First-principles data

With MACE-MPA-0 (machine-learned potential), we obtain for sulvanite-type Cu3TaS4 (P-43m) a unit cell volume (Z = 1) of 171.3 Å³ and a volume per atom of 21.42 Å³.